Simulation summary

We ran r2SCAN+rVV10 on C15H10N2OS (space group P-1) and found that its average volume per atom is 10.2 Å³/atom.
We ran r2SCAN meta-GGA on Mn2Pd3Pt2 (space group C2/m) and found that its average volume per atom is 14.9 Å³/atom.